Simulation summary

Q: What does PBEsol give for ThCr2Si2-type BaNi$_{2}$As$_{2}$?
A: The volume of the unit cell is 191.9 Å³ and the number of formula units Z is 2.

Task: estimate the SevenNet-l3i5 (machine-learned potential) result for La2Ni3Si [P-6m2].
Answer: unit cell volume (Z = 1) 117.5 Å³

Task: estimate the PBEsol result for RbLaSe2 [R-3m].
Answer: unit cell volume (hexagonal axes, 12 atoms) 396.0 Å³ and volume per atom 33.00 Å³

Q: What does r²SCAN+rVV10 give for PdS [P4$_{2}$/mmc]?
A: The unit cell volume is 74.40 Å³, the number of formula units Z is 2 and the volume per atom is 18.60 Å³.

Q: What does PBEsol give for Ta2Se5 [Pbam]?
A: The volume of the unit cell is 396.1 Å³ and the number of formula units Z is 2.

Task: estimate the PBEsol result for zinc-blende GaAs [F-43m].
Answer: volume of the conventional unit cell (8 atoms) 181.4 Å³

Q: What does r2SCAN give for Hf3Ga3C [Fd-3m]?
A: The conventional cell volume is 1809 Å³ and the number of atoms in the cell is 112.

Task: estimate the MACE-MPA-0 (machine-learned potential) result for PtSe$_{2}$ [Pa-3].
Answer: cell volume (Z = 4) 239.7 Å³

Task: estimate the PBE result for NaLaZr$_{2}$O$_{6}$ [Cmmm].
Answer: unit cell volume 277.1 Å³, number of formula units Z 2 and volume per atom 13.86 Å³

Task: estimate the SevenNet-l3i5 (machine-learned potential) result for AlTaO4 [I-4m2].
Answer: unit-cell volume (Z = 2) 141.2 Å³

Q: What does r2SCAN give for CsAu(NH$_{3}$) [C2/c]?
A: The cell volume V is 865.0 Å³ and the number of formula units Z is 8.

Q: What does r²SCAN-L give for NbAlF$_{3}$ [Pm-3m]?
A: The unit cell volume (Z = 1) is 77.26 Å³ and the volume per atom is 15.45 Å³.

Q: What does PBE give for Tl$_{2}$BaTe$_{2}$O$_{8}$ [R-3m]?
A: The unit-cell volume (hexagonal axes, Z = 3) is 767.5 Å³ and the volume per atom is 19.68 Å³.

Q: What does r²SCAN+D3 give for zircon-type LuPO$_{4}$?
A: The cell volume is 272.9 Å³ and the number of atoms in the cell is 24.

Task: estimate the PBEsol result for Mg$_{3}$Pt$_{2}$PdGa$_{3}$ [P-62m].
Answer: unit cell volume (9 atoms) 149.0 Å³

Task: estimate the r²SCAN+rVV10 result for Ga5AlSb6 [P3m1].
Answer: cell volume 342.7 Å³ and number of formula units Z 1

Q: What does r2SCAN give for Ni6B5 [Cmcm]?
A: The cell volume V is 359.0 Å³, the number of atoms in the cell is 44 and the volume per atom is 8.160 Å³.

Task: estimate the HSE06 result for Ti$_{3}$C$_{2}$P [P6$_{3}$/mmc].
Answer: unit cell volume 138.5 Å³ and number of formula units Z 2

Task: estimate the PET-OMat-S (machine-learned potential) result for NbVO$_{4}$ [I4$_{1}$md].
Answer: cell volume V 279.6 Å³ and number of formula units Z 4

Task: estimate the r2SCAN result for VRuSi [F-43m].
Answer: unit-cell volume (12 atoms) 184.0 Å³ and volume per atom 15.33 Å³

Task: estimate the r²SCAN+U result for FeHf(BO$_{3}$)$_{2}$ [P-1].
Answer: unit cell volume 100.7 Å³ and number of formula units Z 1

Task: estimate the HSE06 result for Au$_{2}$Pb [Fm-3m].
Answer: volume of the unit cell 295.2 Å³ and number of atoms in the cell 12

Q: What does r2SCAN give for Am6ReO12 [R-3]?
A: The volume of the unit cell (hexagonal axes, Z = 3) is 828.8 Å³.

Q: What does r2SCAN give for Mg2Co3Pt3C2 [P-4m2]?
A: The cell volume V (Z = 1) is 128.5 Å³.

Task: estimate the r2SCAN result for alpha-KHF2 [I4/mcm].
Answer: unit cell volume (16 atoms) 211.0 Å³

Task: estimate the r²SCAN+D4 result for Y2O2(SO4) [C2/c].
Answer: conventional cell volume (Z = 4) 420.1 Å³ and volume per atom 11.67 Å³

Q: What does r²SCAN+U give for CrGe2O6 [Fdd2]?
A: The volume of the conventional unit cell (144 atoms) is 1348 Å³ and the volume per atom is 9.360 Å³.

Task: estimate the r²SCAN+rVV10 result for orthorhombic CsH$_{2}$AsO$_{4}$.
Answer: unit-cell volume 991.4 Å³ and number of atoms in the cell 64

Q: What does PBEsol give for CaY$_{2}$O$_{4}$ [Fd-3m]?
A: The unit cell volume is 868.6 Å³, the number of atoms in the cell is 56 and the volume per atom is 15.51 Å³.

Q: What does PBEsol give for B2 FeAl?
A: The unit cell volume (2 atoms) is 23.00 Å³ and the volume per atom is 11.50 Å³.

Q: What does HSE06 give for Li$_{2}$Te [Pnma]?
A: The volume of the conventional unit cell (Z = 4) is 253.3 Å³.

Q: What does r2SCAN give for Ba$_{4}$CaTiNb$_{2}$O$_{12}$ [Fd-3m]?
A: The unit cell volume is 4541 Å³ and the number of formula units Z is 16.